First-principles data

formula	symmetry	functional	result
wesselsite (strontium copper tetrasilicate)	-	r2SCAN	percent change of axes for 1 percent of volume (a) 0.18; percent change of axes for 1 percent of volume (c) 0.64
Gd1 La7 O12	I2₁2₁2₁	r2SCAN	percent change of axes for 1 percent of volume (a) 0.33; percent change of axes for 1 percent of volume (b) 0.34; percent change of axes for 1 percent of volume (c) 0.33
As1 Mg1 Pt5	P4/mmm	r2SCAN	percent change of axes for 1 percent of volume (a) 0.31; percent change of axes for 1 percent of volume (c) 0.38
yttrium platinum borocarbide	I4/mmm	r2SCAN	percent change of axes for 1 percent of volume (a) 0.34; percent change of axes for 1 percent of volume (c) 0.32
Zr2Cu2In	P42/mnm	r2SCAN	percent change of axes for 1 percent of volume (a) 0.33; percent change of axes for 1 percent of volume (c) 0.34
TiSnO4	I-4m2	r2SCAN	percent change of axes for 1 percent of volume (a) 0.26; percent change of axes for 1 percent of volume (c) 0.48
Ni1 Pd1 Si2	P2₁/m	r2SCAN	percent change of axes for 1 percent of volume (a) 0.32; percent change of axes for 1 percent of volume (b) 0.30; percent change of axes for 1 percent of volume (c) 0.38
Ba5(BO3)3(CN)	C2221	r2SCAN	percent change of axes for 1 percent of volume (a) 0.23; percent change of axes for 1 percent of volume (b) 0.43; percent change of axes for 1 percent of volume (c) 0.33
Hg1 Nd2 O4	C2/m	r2SCAN	percent change of axes for 1 percent of volume (a) 0.26; percent change of axes for 1 percent of volume (b) 0.41; percent change of axes for 1 percent of volume (c) 0.12
AgCu2SbS4	I-42m	r2SCAN	percent change of axes for 1 percent of volume (a) 0.33; percent change of axes for 1 percent of volume (c) 0.34
Ca2 Ge3 O8	C2/m	r2SCAN	percent change of axes for 1 percent of volume (a) 0.45; percent change of axes for 1 percent of volume (b) 0.33; percent change of axes for 1 percent of volume (c) 0.23
Cu1 O6 Ru2	P4₂/mnm	r2SCAN	percent change of axes for 1 percent of volume (a) 0.46; percent change of axes for 1 percent of volume (c) 0.08